## RuMgO₄ (space group P2/c, No. 13)
r2SCAN meta-GGA results
bulk modulus divided by modulus of rigidity: 2.18
speed of longitudinal sound waves: 6.94 km s⁻¹
v_t: 3.70 km s⁻¹
Debye velocity: 4.14 km s⁻¹
θ_D: 558 K
minimum lattice thermal conductivity: 1.6 W m-1 K-1

## CuAu₂ (space group I4/mmm, No. 139), (001) facet, 21.9 Å thick layer
DFT (PBEsol) results
electron work function: 5.07 eV

## UCoTlS₃ (space group Cmcm, No. 63)
r2SCAN meta-GGA results
closest Co–S contact distance: 2.27 Å
closest U–S contact distance: 2.71 Å
closest Tl–S contact distance: 3.26 Å

## Sn₂Sc₆SiTe₃ (space group C2/m, No. 12)
PET-OMAD-S (machine-learned potential) results
aggregate shear-wave velocity V_S: 2.631 km s⁻¹
Debye temperature derived from elastic moduli: 302.8 K

## V₂Si₂O₇ (space group Fd3̄m, No. 227)
r2SCAN meta-GGA results
electron effective mass m*: 1.50 mₑ

## Ca3Ir3Zn (space group Cmcm), (010) surface, ending in 2 Ca over Ir
r2SCAN meta-GGA results
electron work function: 2.31 eV

## actinium oxide (Ac₂O₃) (space group P3̄m1, No. 164), pressurized to 16 GPa
HSE06 hybrid DFT results
lowest optical phonon frequency at Γ (imaginary shown as negative): 96.10 cm-1

## TiCu₂Rb₂S₄ (space group P4₂/mcm, No. 132)
r2SCAN meta-GGA results
closest Ti–S contact distance: 2.27 Å
closest Cu–S contact distance: 2.35 Å
closest Rb–S contact distance: 3.47 Å

## Ga₅AgSc₃ (space group P6̄2m, No. 189)
r2SCAN meta-GGA results
superconducting gap Δ: 1.0 meV
relative variation of the superconducting energy gap Δ: 80 %
λ_L: 86 nm
coherence length ξ: 39 nm
renormalized Sommerfeld coefficient γ_0(1 + λ_ep): 22 mJ/(K² mol of formula units)
N(E_F) for both spins: 0.57 per eV per atom

## orthorhombic Cu₃Al(100)/tetragonal TiSb₂(101)
r2SCAN+rVV10 results
ideal work of separation: 1.90 J/m^2
shortest interatomic distance across the interface: 2.44 Å
V_CPD: 0.640 eV

## Pt₃TiLa₂Si₄ (space group P4̄m2, No. 115)
r2SCAN meta-GGA results
formation energy from the elements: -1.12 eV/atom

## Ru₂AuO₃F₆ (space group Cm, No. 8)
HSE06 hybrid DFT results
calculated lowest direct bandgap: 2.12 eV

## NpFrSe₂ (space group P6₃/mmc, No. 194)
r2SCAN+rVV10 results
volume per atom: 34.7 Å³ per atom

## Pd₂KTe₃ (space group R3̄m, No. 166)
r2SCAN+rVV10 results
closest Pd–Te contact distance: 2.62 Å
closest K–Pd contact distance: 3.32 Å

## ZnAg₂Br₄ (space group I4̄2m, No. 121)
r2SCAN+rVV10 results
E_hull: 43 meV/atom
cohesive energy (E_coh): 2.63 eV/atom
mass density: 4.90 g/cm^3

## Hf3TaBi2P2 (space group P3m1)
PET-OMAD-S (machine-learned potential) results
G_Hill: 56.29 GPa
Hill-averaged Young's modulus: 146.7 GPa
C11: 171.8 GPa
C12: 81.19 GPa
C13: 111.7 GPa
C33: 171.7 GPa

## PdCeAs (space group P6₃/mmc, No. 194)
r2SCAN meta-GGA results
magnetic polarization J: 0.18 T
degree of spin polarisation at the Fermi energy: 72 %

## CoSeO₃·H₂O (space group P2₁/c, No. 14)
HSE06 hybrid DFT results
max abs(m) in Co atomic spheres: 2.61 μB

## La2Ni3RhSn4 (space group P-4m2)
r2SCAN meta-GGA results
volume per atom: 20.7 Å³ per atom

## Ru₂SrGeP (space group I4mm, No. 107)
MACE-MPA-0 (machine-learned potential) results
volume per atom: 18.9 Å³ per atom

## TaBi₂YO₇ (space group Imma, No. 74)
r2SCAN shifted to the HSE06 gap + spin-orbit coupling results
refractive index n_a at 589 nm: 2.57
index of refraction for b-polarized light (589 nm): 2.58
RI at 589 nm (along c): 2.50

## BaFeSe₂O₈ (space group P1̄, No. 2), at T = 300 K
r2SCAN+U results
size of cubic forces relative to harmonic forces in per cent for classical thermal motion: 16
100 × τ_4ph⁻¹/τ_total⁻¹ for heat-carrying modes: 10
coherence contribution to lattice thermal conductivity in percent: 15

## defect chalcopyrite zinc gallium selenide (space group I4̄, No. 82), v_Ga, 2b site (0, 0, 0.5), under growth conditions most favorable to the defect
r2SCAN with HSE06 band edges results
remark: further charges may be stable
ΔH_f (E_F = E_VBM + E_g/2): 2.07 eV

## Al₂Ga₂Mn₃ (space group C2/m, No. 12)
PBEsol+DMFT at 600 K with a fixed double counting results
share of the density of states projected onto magnetic ions at the poorer gap edge in dynamical mean-field theory (0 if there is no gap or a wide band sets it): 0.00 %
site-averaged persistent magnetic moment μ_Mn in DMFT: 2.63 μB

## Zn₂BaRb₃F₉ (space group P3̄m1, No. 164)
r2SCAN meta-GGA results
formation energy from the elements: -3.05 eV/atom

## CuRuSc₄ (space group P4/mmm, No. 123)
r2SCAN meta-GGA results
unscreened free-carrier plasma energy ħω_p: 2.88 eV
minimum principal-axis bare plasma energy ħω_p,min: 2.76 eV
lowest volume plasmon energy E_p: 12.76 eV
LSPR quality factor −ε′/ε″ (λ = 633 nm): 0.20
percentage of solar radiation absorbed by an opaque slab: 45 %
visible transmittance T_vis at a film thickness of 10 nm: 38 %

## sulfur tetrabromide (SBr₄) (space group Ama2, No. 40)
HSE06 hybrid DFT results
calculated lowest direct bandgap: 2.84 eV
calculated electronic band gap E_g with SOC included: 2.57 eV

## gallium arsenide (GaAs), (Sn_Ga–Se_As) defect complex
HSE06 hybrid DFT results
E_bind for Se_As⁺¹ + Sn_Ga⁺¹ → (Se_As–Sn_Ga)⁺² (positive if bound): -0.48 eV
E_bind for Se_As⁺¹ + Sn_Ga⁺¹ + 2 e⁻ → (Se_As–Sn_Ga)⁰ (positive if bound): 0.15 eV

## Co4Ga3Ge (space group P4/mmm), (100) surface, ending in half a plane of Co over Ga3Ge
r2SCAN meta-GGA results
surface energy: 1.96 J/m^2

## Zr5Mo2 (space group I4/mmm)
DFT (PBEsol) results
lowest optical phonon frequency at Γ (imaginary shown as negative): 26.57 cm-1

## epsilon-FeSi (space group P213), +2% biaxial strain in the (001) plane
HSE06 hybrid DFT results
volume per atom: 10.8 Å³ per atom

## Ti₃SeO₅ (space group P31m, No. 157)
rVV10 results
formation energy from the elements: -2.71 eV/atom